Simulation summary

RuNi₂AgAl₄ (P4/mmm)
functional: rev-vdW-DF2
cell volume (8 atoms): 106.7 Å³
volume per atom: 13.33 Å³

TeSe2 (C2)
functional: r²SCAN+rVV10
conventional cell volume: 172.9 Å³
number of formula units Z: 2
volume per atom: 28.82 Å³

BaYZn2Ge2 (P-3m1)
functional: DFT-r2SCAN
volume of the conventional unit cell (Z = 1): 141.7 Å³
volume per atom: 23.62 Å³

CdClF (R3̄m)
functional: HSE06+D3
unit cell volume (hexagonal axes, 18 atoms): 335.2 Å³

Co (Fm-3m)
functional: DFT-PBE
unit cell volume (4 atoms): 43.94 Å³

K₃Cu₂HgF₉ (P3̄m1)
functional: DFT-r2SCAN
unit cell volume: 217.7 Å³
number of atoms in the cell: 15

KNa2H2F (Amm2)
functional: vdW-DF-cx
unit cell volume (24 atoms): 399.7 Å³
volume per atom: 16.65 Å³

Ca₂ScTaO₆ (Fm3̄m)
functional: MS-PBEl
volume of the unit cell: 527.6 Å³
number of atoms in the cell: 40